At the r2SCAN+rVV10 level, Ag(111) on Nb2C(0001) (anti-CdI2 structure) shows a work of separation of 3.15 J/m², a work of adhesion (at most twice the metal's surface energy) of 2.48 J/m², a contact angle of 0 degrees and a spacing of 2.50 Å.